Calculated properties

1. (NH4)2SrFe(CN)6·2H2O [C2/c, no. 15]: r²SCAN+rVV10 calculated least direct gap slope with log volume -0.31 eV, hydrostatic bulk modulus 37.1 GPa
2. Mg3BiSb [P-1, no. 2]: r²SCAN+rVV10 calculated least direct gap slope with log volume 1.08 eV, hydrostatic bulk modulus 32.3 GPa